First-principles data

KCuHfSe3 (P21/m); HSE; volume of the unit cell (12 atoms): 303.7 Å³
Si<sub>2</sub>CGe (Cm); GGA-PBEsol; conventional cell volume (Z = 6): 357.9 Å³
TiCoGe (Cmc21); GGA-PBEsol; unit cell volume (Z = 4): 162.5 Å³; volume per atom: 13.54 Å³
Y<sub>3</sub>Ir<sub>2</sub>Pd (P4/mmm); GGA-PBEsol; unit cell volume (Z = 1): 119.0 Å³